orthorhombic Ca2SiO4(110)/hexagonal BaAgSb(10-12) interface by r2SCAN+rVV10 with HSE06 band edges -> valence offset (film less substrate) -3.19 eV, conduction offset (film less substrate) 2.39 eV
spinel MgIn2S4(100)/fluorite-type HgF2(100) interface by r2SCAN+rVV10 with HSE06 band edges -> valence offset (film less substrate) 1.89 eV, conduction offset (film less substrate) 2.13 eV
tetragonal Ba4As2O(101)/tetragonal Ba2ZnN2(101) interface by r2SCAN+rVV10 with HSE06 band edges -> valence offset (film less substrate) 0.59 eV, conduction offset (film less substrate) 0.54 eV
F-43m CdSe(100) on I-42d CuInTe2(001), fit 2 by HSE06 (remark: not checked against measurements) -> valence offset (film less substrate) -1.26 eV, conduction offset (film less substrate) -0.70 eV
Cmcm Ta3N5(110) on Pmc21 AlInN2(010) [wurtzite (10-10)] by r2SCAN+rVV10 with HSE06 band edges -> valence offset (film less substrate) 0.466 eV, conduction offset (film less substrate) 0.186 eV
rhombohedral KYS2(10-14)/rhombohedral KDyS2(10-14) interface by r2SCAN+rVV10 with HSE06 band edges (remark: 4f levels left out) -> valence offset (film less substrate) -0.0654 eV, conduction offset (film less substrate) 0.0248 eV
orthorhombic Li2PdO2(011)/layered LiNbO2(0001) interface by r2SCAN+rVV10 with HSE06 band edges -> valence offset (film less substrate) -2.35 eV, conduction offset (film less substrate) -1.47 eV
orthorhombic AlGaN2(010) [wurtzite (10-10)]/trigonal CaMg2N2(0001) interface by r2SCAN+rVV10 with HSE06 band edges -> valence offset (film less substrate) -1.26 eV, conduction offset (film less substrate) -0.18 eV
rhombohedral CuRhO2(01-12)/tetragonal BaZrN2(001) interface by r2SCAN+rVV10 with HSE06 band edges -> valence offset (film less substrate) -0.70 eV, conduction offset (film less substrate) -0.40 eV
P63mc ZnO(0001)A on R-3m MgAl2Se4(0001) by r2SCAN+rVV10 with HSE06 band edges -> valence offset (film less substrate) -1.24 eV, conduction offset (film less substrate) -0.678 eV
tetragonal MgF2(110)/cubic BeSe(110) interface by r2SCAN+rVV10 with HSE06 band edges -> valence offset (film less substrate) -5.58 eV, conduction offset (film less substrate) 0.711 eV
tetragonal K2PdCl4(111)/tetragonal BiOBr(001) interface by r2SCAN+rVV10 with HSE06 band edges -> valence offset (film less substrate) 0.68 eV
P42/nmc HfO2(100) on P21/c SrBiO3(10-1) by r2SCAN+rVV10 with HSE06 band edges -> valence offset (film less substrate) -2.01 eV, conduction offset (film less substrate) 3.21 eV
tetragonal Sm2O2Te(103)/tetragonal AlInP2(100) [zincblende (110)] interface by r2SCAN+rVV10 with HSE06 band edges (remark: 4f levels left out) -> valence offset (film less substrate) -0.22 eV, conduction offset (film less substrate) -0.38 eV
cubic CdTe(100)/wurtz-stannite Cu2HgSiS4(110) interface by r2SCAN+rVV10 with HSE06 band edges -> valence offset (film less substrate) 0.27 eV, conduction offset (film less substrate) -0.08 eV
tetragonal AlInAs2(001) [zincblende (100)]/tetragonal ZnP2(001) interface by r2SCAN+rVV10 with HSE06 band edges -> valence offset (film less substrate) 0.80 eV, conduction offset (film less substrate) 0.08 eV